DFT results

1. BaFe2Se3 [Pmc21]: r²SCAN+rVV10 average on-site force constant of Ba 39 N/m, average on-site force constant of Fe 147 N/m, average on-site force constant of Se 110 N/m
2. Ca1 F4 Fe1 [C2/c]: r²SCAN+U average on-site force constant of Ca 145 N/m, average on-site force constant of Fe 177 N/m, average on-site force constant of F 98 N/m
3. Cs3 F7 Si1 [P4/mbm]: r2SCAN average on-site force constant of Cs 36 N/m, average on-site force constant of Si 622 N/m, average on-site force constant of F 148 N/m
4. O1 Pb3 Zr5 [P63/mcm]: r2SCAN average on-site force constant of Zr 139 N/m, average on-site force constant of Pb 160 N/m, average on-site force constant of O 58 N/m